Computed values

Q: What does r2SCAN+U give for CaFe3Si4O12 (space group C2)?
A: The electron effective mass along a direction 8° from [10−1] is 1.6 m₀, the conduction-band effective mass along b is 1.6 m₀ and the electron effective mass along a direction 26° from [101] is 2.1 m₀.

Q: What does r2SCAN+rVV10 give for orthorhombic thorium diselenide (space group Pnma)?
A: The me* along c is 0.61 m₀, the conduction-band effective mass along a is 0.70 m₀ and the conduction-band effective mass along b is 1.0 m₀.

Task: estimate the r2SCAN+rVV10 result for C30H44P2PtS2 (space group P-1).
Answer: conduction-band effective mass along a 1.6 m₀

Q: What does r2SCAN give for BeS (space group R3m)?
A: The effective mass of electrons in the (001) plane is 0.40 m₀ and the me* along c is 21 m₀.

Task: estimate the r2SCAN result for rhombohedral Rb₂PbZr₃O₈ (space group R3m).
Answer: effective mass of electrons in the (001) plane 2.8 m₀ and me* along c 2.3 m₀

Task: estimate the r2SCAN+rVV10 result for tetragonal Rb₂BaPa₂S₇ (space group I4/mmm).
Answer: effective mass of electrons in the (001) plane 2.0 m₀

Q: What does r2SCAN+U give for Ni3PaO6 (space group R3)?
A: The effective mass of electrons in the (001) plane is 2.3 m₀ and the me* along c is 0.91 m₀.

Task: estimate the r2SCAN+rVV10 result for monoclinic C₂H₆O₂N₄ (space group P2₁/c).
Answer: me* (3° from a*) 1.1 m₀, conduction-band effective mass along b 4.3 m₀ and effective electron mass at 3° to the c direction 11 m₀

Q: What does r2SCAN+rVV10 give for Ba3ZrS5 (space group I4/mcm)?
A: The effective mass of electrons in the (001) plane is 1.8 m₀ and the me* along c is 0.87 m₀.

Q: What does r2SCAN+rVV10 give for monoclinic K₃Sm₂ErTe₆ (space group C2/m)?
A: The conduction-band effective mass along a is 0.41 m₀, the conduction-band effective mass along b is 0.41 m₀ and the out-of-plane (⊥ ab) electron effective mass m* is 0.73 m₀.

Task: estimate the r2SCAN+rVV10 result for Tl2PmDyS4 (space group P2/m).
Answer: conduction-band effective mass along a 0.61 m₀, conduction-band effective mass along b 0.96 m₀ and out-of-plane (⊥ ab) electron effective mass m* 4.0 m₀

Q: What does r2SCAN+rVV10 give for orthorhombic Cu₂MgSnTe₄ (space group Pmn2₁)?
A: The conduction-band effective mass along a is 0.35 m₀, the me* along c is 0.41 m₀ and the conduction-band effective mass along b is 0.59 m₀.

Task: estimate the r2SCAN+rVV10 result for triclinic K₂Au₂SnS₄ (space group P-1).
Answer: electron effective mass along a direction 7° from [10−1] 0.40 m₀, effective electron mass at 11° to the b* axis 0.53 m₀ and electron effective mass along a direction 12° from [101] 0.70 m₀

Q: What does r2SCAN+rVV10 give for trigonal TlAsO₃ (space group P-31c)?
A: The effective mass of electrons in the (001) plane is 0.50 m₀ and the me* along c is 1.4 m₀.

Q: What does r2SCAN give for monoclinic Rb₃Sr₂PtO₆ (space group C2/m)?
A: The conduction-band effective mass along b is 13 m₀ and the effective electron mass at 6° to the a direction is 23 m₀.

Task: estimate the r2SCAN result for dolomite-type barium titanium borate.
Answer: effective mass of electrons in the (001) plane 1.8 m₀

Task: estimate the r2SCAN+rVV10 result for RbSi3As3 (space group Pbam).
Answer: me* along c 0.14 m₀, conduction-band effective mass along b 2.5 m₀ and conduction-band effective mass along a 6.2 m₀

Task: estimate the r2SCAN result for CsMgZn3As2P (space group Pmm2).
Answer: conduction-band effective mass along b 0.17 m₀, conduction-band effective mass along a 0.20 m₀ and me* along c 4.3 m₀

Q: What does r2SCAN give for trigonal Rb₃EuV₂O₈ (space group P-3m1)?
A: The effective mass of electrons in the (001) plane is 13 m₀.

Q: What does r2SCAN+rVV10 give for monoclinic Ba₅InSe₆ (space group C2/m)?
A: The effective electron mass at 14° to the c direction is 6.0 m₀, the me* (14° from a*) is 8.1 m₀ and the conduction-band effective mass along b is 13 m₀.

Q: What does r2SCAN+rVV10 give for orthorhombic Sr₅Ga₂P₆ (space group Pbam)?
A: The me* along c is 0.18 m₀, the conduction-band effective mass along b is 0.84 m₀ and the conduction-band effective mass along a is 1.1 m₀.

Task: estimate the r2SCAN+rVV10 result for rhombohedral CaYAsSe (space group R3m).
Answer: effective mass of electrons in the (001) plane 0.31 m₀ and me* along c 0.33 m₀

Q: What does r2SCAN+rVV10 give for triclinic BaAg₂SnTe₃S (space group P1)?
A: The effective electron mass at 14° to the c direction is 0.26 m₀, the electron effective mass along a direction 24° from [1−10] is 0.40 m₀ and the effective electron mass at 16° to the b* axis is 0.54 m₀.

Q: What does r2SCAN give for tetragonal Mg₃₀CdZnO₃₂ (space group P4/mmm)?
A: The effective mass of electrons in the (001) plane is 0.40 m₀ and the me* along c is 0.38 m₀.